First-principles data

We ran r2SCAN+rVV10 on C5H12CuN2O4 (P-1, no. 2) and found that its heat of formation is -0.3 eV per atom.

We ran r2SCAN+D3(BJ) on H4GeNCl3 (R3, no. 146) (P = 0.5 GPa) and found that its lowest zone-center optical phonon frequency (negative if imaginary) is 47.80 cm⁻¹.